1. CaYFe2O5 (space group P4/mmm, No. 123): PET-OMat-S (machine-learned potential) conventional cell volume (9 atoms) 113.4 Å³
2. MoS2 (space group P-6m2, No. 187): r2SCAN+rVV10 volume of the conventional unit cell 59.25 Å³, number of atoms in the cell 3
3. IrAl6Si2 (space group P-62m): r2SCAN meta-GGA unit cell volume (9 atoms) 143.2 Å³
4. Mg3Ni20P6 (space group Fm-3m, No. 225): r2SCAN meta-GGA cell volume V 1331 Å³, number of atoms in the cell 116
5. beta-LiGaO2: HSE06 hybrid DFT cell volume 172.5 Å³, number of formula units Z 4, volume per atom 10.78 Å³
6. Hg5S3Te2 (space group R3m): GAM volume of the conventional unit cell (hexagonal axes) 975.6 Å³, number of atoms in the cell 30
7. Cs2PtH2 (space group I4/mmm, No. 139): PET-OMat-S (machine-learned potential) unit cell volume 279.3 Å³, number of formula units Z 2, volume per atom 27.93 Å³
8. Ti3WNi2 (space group P4/mmm): DFT (PBEsol) unit-cell volume (Z = 1) 83.87 Å³, volume per atom 13.98 Å³
9. AlInN2 (space group Cm, No. 8): DFT (PBE) volume of the conventional unit cell (16 atoms) 210.8 Å³, volume per atom 13.18 Å³
10. YInTe3 (space group Fddd, No. 70): r2SCAN meta-GGA cell volume V (80 atoms) 2844 Å³
11. ZrCuAg (space group P4/nmm, No. 129): r2SCAN+SOC unit-cell volume (Z = 2) 104.0 Å³, volume per atom 17.33 Å³
12. KMnI3 (space group P21/c): HSE06 hybrid DFT unit cell volume (Z = 4) 983.4 Å³